Simulation summary

[r2SCAN+D3(BJ)] RbSnInBr4Cl2 in C2: conventional cell volume (Z = 2) = 648.7 Å³
[DFT (PBEsol)] CsKGeF6 in P3m1: conventional cell volume = 156.1 Å³, number of atoms in the cell = 9
[DFT (PBEsol)] Hf5NiSn3 in P63/mcm: conventional cell volume (18 atoms) = 356.9 Å³
[MACE-MPA-0+D3(BJ) (machine-learned potential)] orthorhombic Zr4N4BrClI2 in Fmm2, no. 42: conventional cell volume = 1083 Å³, number of formula units Z = 4, volume per atom = 22.57 Å³
[r2SCAN meta-GGA] YGa in Pm-3m: conventional cell volume (Z = 1) = 45.34 Å³, volume per atom = 22.67 Å³
[r2SCAN meta-GGA] monoclinic Ni3O2(BO3) in P2/m, no. 10: conventional cell volume (Z = 2) = 162.0 Å³
[r2SCAN meta-GGA] orthorhombic BaMg2S3 in Immm, no. 71: conventional cell volume = 277.8 Å³, number of atoms in the cell = 12, volume per atom = 23.15 Å³
[r2SCAN meta-GGA] SrZnAl2S5 in Pna21: conventional cell volume = 904.7 Å³, number of atoms in the cell = 36
[r2SCAN+rVV10] tetragonal Pt2Ni2GeSi in P4mm, no. 99: conventional cell volume (6 atoms) = 77.91 Å³
[DFT (PBEsol)] Ba2STe in P4/mmm: conventional cell volume = 149.2 Å³, number of formula units Z = 1
[DFT (PBEsol)] tetragonal Hf2InAl in P4/mmm, no. 123: conventional cell volume = 78.09 Å³, number of formula units Z = 1
[EAM (force field)] monoclinic Pd3Ag8 in C2/m, no. 12: conventional cell volume (22 atoms) = 358.0 Å³
[HSE06 hybrid DFT] tetragonal strontium molybdate(VI) in I4_1/amd, no. 141: conventional cell volume (Z = 4) = 405.7 Å³
[HSE06 hybrid DFT] tetragonal CaZnGa2Al in I-4m2, no. 119: conventional cell volume = 195.5 Å³, number of formula units Z = 2
[HSE06 hybrid DFT] monoclinic Y2TiMoCSi2 in Cm, no. 8: conventional cell volume = 248.0 Å³, number of formula units Z = 2
[DFT (PBEsol)] hexagonal Si3Sb4 in P6_3, no. 173: conventional cell volume = 440.1 Å³, number of formula units Z = 2
[r2SCAN meta-GGA] orthorhombic Hf3Zr3Si2O16 in F222, no. 22: conventional cell volume = 1003 Å³, number of formula units Z = 4, volume per atom = 10.45 Å³
[PET-OMat-S (machine-learned potential)] monoclinic Ti3PtSi4 in Pm, no. 6: conventional cell volume (8 atoms) = 119.8 Å³, volume per atom = 14.98 Å³
[r2SCAN meta-GGA] monoclinic Mg4Pd6SbAs in C2/m, no. 12: conventional cell volume (24 atoms) = 386.1 Å³, volume per atom = 16.09 Å³
[r2SCANh] orthorhombic Tl3NbO4 in Imm2, no. 44: conventional cell volume (Z = 2) = 341.9 Å³, volume per atom = 21.37 Å³
[r2SCAN meta-GGA] SrYFe2O5 in P4/mmm: conventional cell volume (Z = 1) = 110.2 Å³
[r2SCAN+U] rhombohedral perovskite LaCuO3: conventional cell volume (hexagonal axes) = 346.2 Å³, number of formula units Z = 6
[PET-OMat-S (machine-learned potential)] ScPb2VO6 in P4/mmm: conventional cell volume (Z = 1) = 130.1 Å³
[r2SCAN meta-GGA] FeZnPb2O6 in R3: conventional cell volume (hexagonal axes, Z = 3) = 376.3 Å³
[r2SCAN meta-GGA] AgSbSe2 in Fd-3m: conventional cell volume (Z = 16) = 1529 Å³
[HSE06 hybrid DFT] trigonal Ni6Sc2O9 in P-31m, no. 162: conventional cell volume (17 atoms) = 170.0 Å³
[r2SCAN meta-GGA] tetragonal Ag2Au in I4/mmm, no. 139: conventional cell volume (6 atoms) = 104.0 Å³
[PET-OMAD-S (machine-learned potential)] ZrTaN2 in P-3m1: conventional cell volume = 45.43 Å³, number of atoms in the cell = 4, volume per atom = 11.36 Å³
[PET-MAD-S 1.6 (machine-learned potential)] tetragonal copper indium ditelluride in I-42d, no. 122: conventional cell volume (Z = 4) = 484.4 Å³
[rev-vdW-DF2] ZnAl2Se4 in I-4: conventional cell volume (Z = 2) = 339.8 Å³
[AM05] orthorhombic TaNbRu5Ir in Pmm2, no. 25: conventional cell volume (8 atoms) = 114.1 Å³
[MACE-MPA-0 (machine-learned potential)] trigonal CrIrGa in P3m1, no. 156: conventional cell volume = 82.71 Å³, number of atoms in the cell = 6